| crystal | symmetry | functional | result |
|---|---|---|---|
| Y2Rh5Zn2Ga | P4/mbm, tetragonal | r²SCAN | EFG tensor eigenvalue Vzz for Y -4.66 ×10²¹ V/m²; ηQ(Y) 0.54; EFG tensor eigenvalue Vzz for Zn -4.02 ×10²¹ V/m²; ηQ(Zn) 0.56; size of the Zn NMR quadrupolar coupling CQ 11.9 MHz; Zn NQR frequency ν_NQR (highest line) 3.38 MHz |
| CuScSe2 | Pnma, orthorhombic | r²SCAN | EFG tensor eigenvalue Vzz for Cu -2.48 ×10²¹ V/m²; ηQ(Cu) 0.32; size of the Cu NMR quadrupolar coupling CQ 13.2 MHz; Cu NQR frequency ν_NQR (highest line) 6.69 MHz; EFG tensor eigenvalue Vzz for Sc 0.39 ×10²¹ V/m²; ηQ(Sc) 0.48 |
| MoO2Cl2·H2O | Pmn21 | r²SCAN+rVV10 | EFG tensor eigenvalue Vzz for Mo 9.68 ×10²¹ V/m²; ηQ(Mo) 0.76; size of the Mo NMR quadrupolar coupling CQ 5.15 MHz; Mo NQR frequency ν_NQR (highest line) 1.42 MHz; EFG tensor eigenvalue Vzz for H 4.00 ×10²¹ V/m²; ηQ(H) 0.13 |
| ordered Sn0.2Ge0.8Te0.8Se0.2 | R3m, rhombohedral | r²SCAN+rVV10 | EFG tensor eigenvalue Vzz for Sn -3.88 ×10²¹ V/m²; ηQ(Sn) 0.00; EFG tensor eigenvalue Vzz for Se -4.00 ×10²¹ V/m²; ηQ(Se) 0.00 |
| Gd2AlGe2 | C2/c, monoclinic | r²SCAN | EFG tensor eigenvalue Vzz for Gd -2.77 ×10²¹ V/m²; ηQ(Gd) 0.70; size of the Gd NMR quadrupolar coupling CQ 85.2 MHz; Gd NQR frequency ν_NQR (highest line) 45.9 MHz; EFG tensor eigenvalue Vzz for Al -1.18 ×10²¹ V/m²; ηQ(Al) 0.94 |
| Sc2MnNi9 | P4/mmm, tetragonal | r²SCAN | EFG tensor eigenvalue Vzz for Sc 0.01 ×10²¹ V/m²; EFG tensor eigenvalue Vzz for Mn -0.41 ×10²¹ V/m²; ηQ(Mn) 0.00; size of the Mn NMR quadrupolar coupling CQ 3.31 MHz; Mn NQR frequency ν_NQR (highest line) 0.992 MHz |
| Sc2Nb3Si4 | Pnma, orthorhombic | r²SCAN | EFG tensor eigenvalue Vzz for Sc -1.24 ×10²¹ V/m²; ηQ(Sc) 0.59; size of the Sc NMR quadrupolar coupling CQ 6.62 MHz; Sc NQR frequency ν_NQR (highest line) 1.37 MHz |
| Zr4InSi | P4/mcc, tetragonal | r²SCAN | EFG tensor eigenvalue Vzz for Zr 6.31 ×10²¹ V/m²; ηQ(Zr) 0.32; size of the Zr NMR quadrupolar coupling CQ 26.8 MHz; Zr NQR frequency ν_NQR (highest line) 7.89 MHz; EFG tensor eigenvalue Vzz for In 8.12 ×10²¹ V/m²; ηQ(In) 0.00 |